Crystal  Functional  Volume of the conventional unit cell [Å³]  Number of atoms in the cell
CuAu-ordered Ga0.5Al0.5N  AM05  43.98  4